First-principles data

Formula  Symmetry  System  Functional  Remark  Result
CsCuS4  P212121  at a temperature of 300 K  r²SCAN+rVV10  -  median speed (heat carriers along the worst direction) 0.99 km/s; median lifetime (heat carriers along the worst direction) 11 ps
V6WFe  Amm2  -0.5% (001) biaxial strain  SevenNet-l3i5 (machine-learned potential)  -  volume 13.3 Å³/atom
I-42d MgGeP2(001) on F-43m AlAs(100), fit 2  -  -  r²SCAN+rVV10  -  shortest distance across 2.37 Å
P42/n Ag4SiO4(101) grown on Pnma GeS(100)  -  -  r²SCAN+rVV10  -  work of separation 0.99 J/m²; shortest distance across 1.92 Å; interface dipole 0.12 eV
BaFeS2O8  P-3m1  ε_[0001] = +1.5%, uniaxial  r²SCAN0  -  largest spin moment on one atom 3.679 μB
InGa2Te3  C2/m  -  r²SCAN+rVV10  -  elastic constant (C44) 11.5 GPa; elastic constant (C55) 10.0 GPa; elastic constant (C66) 18.4 GPa; elastic constant (C15) 5.3 GPa; elastic constant (C25) 5.2 GPa; elastic constant (C35) 7.6 GPa
Cu2HgSnS4  Pmn21  -  r²SCAN  -  rms displacement at 298 K (Sn, a) 0.101 Å; rms displacement at 298 K (Sn, b) 0.102 Å; rms displacement at 298 K (Sn, c) 0.097 Å; rms displacement at 298 K (S, a) 0.108 Å; rms displacement at 298 K (S, b) 0.110 Å; rms displacement at 298 K (S, c) 0.103 Å
Mg2Ag3Ge  P63/mmc  -  r²SCAN  -  unscreened plasma energy of free electrons 4.93 eV; least unscreened plasma energy over polarisations 4.17 eV; lowest plasmon 11.21 eV; plasmonic quality −ε1/ε2 at 633 nm 0.48; sunlight absorbed by an opaque piece 33 %; daylight through a 10 nm film 17 %
K3H2  P-3m1  -  r²SCAN  -  formation energy -0.18 eV/atom
InAlPSb  Pmc21  -  HSE06  doubtful: it includes the strain energy of another functional's geometry  formation energy -0.32 eV/atom
TiNb2Mn3  P4/mmm  ε_[001] = +3.6%, uniaxial  PBEsol+DMFT  -  largest lasting moment of a d shell in the paramagnet 0.293 μB; largest instantaneous moment of a d shell 1.921 μB; mass enhancement of the quasiparticles 1.389
Fr5AmO6  C2/m  -  r²SCAN  -  electron mass (at 6° from [101]) 4.8 m_e; electron mass (along b) 11 m_e; electron mass (at 4° from [10−1]) 16 m_e
Ba2SmCu3O6  P4/mmm  -  r²SCAN+U  4f levels left out  energy above hull 0.0 meV/atom; density 6.60 g/cm³; net moment without 4f moments 0.00 μB per formula unit
L12 FePd3  -  -  HSEsol  -  volume 14.0 Å³/atom
Sr2Zn2Sn3  Cmcm  -  r²SCAN  -  volume 26.9 Å³/atom
Ti6AlGe  P-6m2  -  r²SCAN  -  states at the Fermi level 0.61 per eV per atom
WReO6  Amm2  two-dimensional (2D) nanosheet, layer count 1  r²SCAN+rVV10  -  density of states within about 0.2 eV of the Fermi level 0.298 states/eV per atom
Ti8PbGe3  Imm2  at a pressure of 7.5 GPa  r²SCAN  -  lowest optical phonon at the zone centre (negative if imaginary) 101.3 cm⁻¹
Sr6MgRu2O12  C2/m  at a temperature of 600 K  r²SCAN  -  lattice thermal conductivity within one 100 nm grain (a) 1.6 W/(m K); lattice thermal conductivity within one 100 nm grain (b) 1.9 W/(m K); lattice thermal conductivity within one 100 nm grain (c) 1.6 W/(m K)
WTeO6  R-3  -  HSE06  -  theoretical band gap 3.43 eV
CaYPt2In4  Amm2  -  r²SCAN  -  unscreened plasma energy of free electrons 4.31 eV; least unscreened plasma energy over polarisations 4.01 eV; lowest plasmon 12.28 eV; plasmonic quality −ε1/ε2 at 633 nm 0.03; sunlight absorbed by an opaque piece 42 %; daylight through a 10 nm film 24 %
Y3AlN  Pm-3m  -  N12  -  lowest optical phonon at the zone centre (negative if imaginary) 143.9 cm⁻¹
KTaOI4  C2  -  r²SCAN+rVV10  -  mean electron effective mass 1.40 m_e
LiNb3O8  Cmcm  small electron polaron  r²SCAN  -  trapping energy 0.01 eV; level below conduction band 0.76 eV; distortion energy 0.75 eV
Sc2S3  Fddd  V(S) migration, ion charge: -2, path: the easiest  r²SCAN on a learned potential's paths  -  migration barrier 1.67 eV
YWO4  C2  -  r²SCAN+U shifted to the HSE06 gap  -  refractive index at long wavelengths 2.39; electronic permittivity 5.69; refractive index at 589 nm 2.24; birefringence at long wavelengths 0.181; birefringence at 589 nm 0.146; onset of direct absorption at 1 per μm 0.91 eV
Rb16Hg7CrF32 (100) surface  P4/mmm  -  r²SCAN  -  surface energy 0.23 J/m2
LaGeS3 (10-2) surface  P21/c  -  r²SCAN  -  surface energy 0.38 J/m2
Bi2S3  C2/m  -  HSE06 + spin-orbit coupling  -  undoped Seebeck coefficient (300 K) -503 μV/K; undoped Seebeck coefficient (600 K) -278 μV/K; undoped Seebeck coefficient (900 K) -202 μV/K
MgAl2Te4  R-3m  -  rev-vdW-DF2  -  net magnetic moment 0.00 μB/atom
Dy2CdS4  Fd-3m  -  r²SCAN+rVV10  -  mean electron effective mass 0.27 m_e
Sr6Y2Al4O15  C2  at a temperature of 300 K  r²SCAN  -  lattice thermal conductivity within one 100 nm grain (a) 1.1 W/(m K); lattice thermal conductivity within one 100 nm grain (b) 1.0 W/(m K); lattice thermal conductivity within one 100 nm grain (c) 1.1 W/(m K)